Calculated properties

K(O2)4 in P1, #1 | r2SCAN meta-GGA | conduction-band density-of-states effective mass: 5.3 mₑ | conduction-band effective DOS at 300 K: 3e+20 per cm³ | CB1–CB2 separation within the CBM spin channel: 0.24 eV | ΔE from CBM to opposite-spin CBM: 0.17 eV | effective mass of a hole (m*_h): 13 mₑ | m*_DOS,h: 9.5 mₑ